Calculated properties

compound; space group; functional; root mean square Fermi speed [×10⁶ m/s]; coupling weighted logarithmic mean phonon energy [meV]; coupling weighted root mean square phonon energy [meV]; lambda times mean square phonon energy [meV²]; phonon energy below which half of lambda lies [meV]; highest phonon energy [meV]
Au2HfIn; Fm-3m; PBEsol+SOC; 0.88; 6.3; 8.2; 34; 5.8; 19